Computed values

La3NiIr2Zn3 (P-62m, no. 189) / r²SCAN / ω_p 3.46 eV / r.m.s. Fermi speed 3.96 ×10⁵ m/s / bulk resistivity × electron mean free path 17.9 ×10⁻¹⁶ Ω m² / minimum plasma frequency 3.25 eV / maximum Drude plasma frequency 3.84 eV / ρλ product along the best axis 13.5 ×10⁻¹⁶ Ω m²
Ba3ScIn4 (P4/mmm) / r²SCAN / ω_p 3.62 eV / r.m.s. Fermi speed 5.06 ×10⁵ m/s / bulk resistivity × electron mean free path 21.5 ×10⁻¹⁶ Ω m² / minimum plasma frequency 2.49 eV / maximum Drude plasma frequency 4.07 eV / ρλ product along the best axis 16.9 ×10⁻¹⁶ Ω m²
LaNiCuGaSn (P4/nmm, no. 129) / r²SCAN / ω_p 4.48 eV / r.m.s. Fermi speed 4.97 ×10⁵ m/s / bulk resistivity × electron mean free path 13.0 ×10⁻¹⁶ Ω m² / minimum plasma frequency 3.65 eV / maximum Drude plasma frequency 4.85 eV / ρλ product along the best axis 11.0 ×10⁻¹⁶ Ω m²
NbNi9Sn2 (P4/mmm, no. 123) / r²SCAN / ω_p 1.94 eV / r.m.s. Fermi speed 2.23 ×10⁵ m/s / bulk resistivity × electron mean free path 31.0 ×10⁻¹⁶ Ω m² / minimum plasma frequency 1.12 eV / maximum Drude plasma frequency 2.24 eV / ρλ product along the best axis 24.0 ×10⁻¹⁶ Ω m²